[DFT (r2SCAN)] orthorhombic Mg2RhAg2 [Cmmm, no. 65]: real part of the relative permittivity at 633 nm = -11, Im(ε) at 633 nm = 13
[hybrid DFT (HSE06)] monoclinic Ag2SO3 [P2_1/c, no. 14]: computed VBM–CBM gap = 3.5 eV; vs observed: optical gap 3.31 eV (powder, UV-vis diffuse reflectance)
[r2SCAN with spin–orbit coupling] hexagonal La3BeSbS7 [P6_3, no. 173]: valence-band spin-splitting energy = 0.00 meV, conduction-band spin splitting = 0.00 meV
[DFT-PBEsol] orthorhombic V5Zn [Cmmm, no. 65]: lowest optical phonon frequency at Γ (imaginary shown as negative) = 131.3 cm-1, electron-phonon coupling parameter = 0.838, electronic mean free path at room temperature = 1.933 nm
[r2SCAN+rVV10] orthorhombic Sr2Si [Pnma, no. 62]: net magnetic moment μ = 0.0 Bohr magnetons per atom
[DFT (r2SCAN)] Tl2Pb2O3 [C2/c]: conduction-band density-of-states effective mass = 0.54 m0, effective density of states for electrons at room temperature = 9.8e+18 per cm³, energy separation to the next conduction band = 0.45 eV, hole effective mass = 1.6 m0, hole DOS mass mdh = 1.6 m0, effective density of states for holes at room temperature = 5.3e+19 per cm³
[DFT (r2SCAN)] tetragonal Na2Sr2Tl [I4/mmm, no. 139]: Sr 4d PDOS at EF (states/eV/Sr atom) = 0.53, Tl 6s PDOS at EF (states/eV/Tl atom) = 0.022, Tl 6p PDOS at EF (states/eV/Tl atom) = 0.68
[DFT (r2SCAN)] hexagonal Cm [P6_3/mmc, no. 194]: D_calc = 13.08 g/cm^3, energy relative to the most stable decomposition products = 5 meV per atom, E_coh = 3.78 eV/atom, DOS at the Fermi level = 1.16 per eV per atom